Simulation summary

## trigonal Cr₃Se₄ (space group P3̄m1)
r2SCAN+rVV10 results
reflectance at a wavelength of 450 nm: 32 %
reflectance at a wavelength of 550 nm: 28 %
reflectance at a wavelength of 633 nm: 29 %
reflectance at a wavelength of 650 nm: 31 %

## CsN₃(110) [I4/mcm] covered by In₄Sn₃O₁₂(001) [P1̄]
r2SCAN+rVV10 with HSE06 band edges results
valence band step from CsN₃ to In₄Sn₃O₁₂: -1.02 eV
conduction band step from CsN₃ to In₄Sn₃O₁₂: -3.64 eV